Simulation summary

beta-InSe, H at an interstitial site (H_{i}) / r2SCAN+rVV10 with HSE06 band edges / emission width at 300 K (electron capture at charge 0): 0.30 eV